DFT results

## Cs3In4B4N4 [P-6m2, No. 187]
r2SCAN+rVV10 results
heat of formation: -0.81 eV/atom

## Cs2ReBr2Cl4 [I4/mmm, No. 139]
r2SCAN+rVV10 results
5p-projected electron count per Cs site in the occupied bands: 6.0
mean energy of the filled cesium 5p states measured from the valence band edge: -6.96 eV
5d-projected electron count per Re site in the occupied bands: 5.0
mean energy of the filled rhenium 5d states measured from the valence band edge: -2.83 eV
4p-projected electron count per Br site in the occupied bands: 5.4
mean energy of the filled bromine 4p states measured from the valence band edge: -2.02 eV

## RuGe4P4 [P1, No. 1]
r2SCAN meta-GGA results
maximum longitudinal piezoelectric coefficient e_33*: 0.25 C/m²
piezoelectric coefficient d_33 maximized over crystal orientation: 1.6 pC/N
maximum shear piezoelectric coefficient d: 2.6 pC/N
abs(d_h): 1.3 pC/N
highest longitudinal piezoelectric coefficient g: 9.3 mV m/N
largest squared electromechanical coupling coefficient for thickness vibration: 0.2 %

## TaS2 (tantalum(IV) sulfide) [R-3m, No. 166]
r2SCAN+rVV10 results
modulus of the sulfur nuclear quadrupole coupling e²Qq/h: 1.76 MHz
highest-frequency S NQR line: 0.879 MHz

## GeBi2Po4 [R-3m, No. 166]
r2SCAN+rVV10 results
6p-projected electron count per Bi site in the occupied bands: 2.8
mean energy of the filled bismuth 6p states measured from the valence band edge: -3.28 eV
6p-projected electron count per Po site in the occupied bands: 4.2
mean energy of the filled polonium 6p states measured from the valence band edge: -2.49 eV

## HfBi [P4/nmm, No. 129]
r2SCAN meta-GGA results
heat of formation: -0.24 eV/atom

## Ti6P2N [C2/m, No. 12]
r2SCAN meta-GGA results
second-order elastic constant C44: 118 GPa
second-order elastic constant C55: 102 GPa
second-order elastic constant C66: 120 GPa
second-order elastic constant C15: 9.7 GPa
second-order elastic constant C25: -7.6 GPa
second-order elastic constant C35: -0.3 GPa

## CuMo2SbO8 [C2/c]
r2SCAN with spin–orbit coupling results
remark: The undoped crystal's own electrons and holes change the coefficient by 10 μV/K or more up to 10¹⁹ per cm³ at 600 K and up to 10²⁰ at 900 K, and the second set's often at heavier doping and lower temperature too. Those values, of which some even have their sign reversed, hang on the gap, and on giving electrons and holes the same relaxation time. r2SCAN usually makes a gap too narrow. HSE06 gives these bands a gap of 1.51 eV; The holes are so heavy that they may hop rather than move in bands, which the calculation assumes
Seebeck coefficient along the maximum-conductivity direction at zero doping and T = 600 K: -596 uV/K
Seebeck coefficient along the maximum-conductivity direction at zero doping and T = 900 K: -428 uV/K
Seebeck coefficient S of the undoped material at 600 K along the axis of second-highest conductivity: -432 uV/K
Seebeck coefficient S of the undoped material at 900 K along the axis of second-highest conductivity: -326 uV/K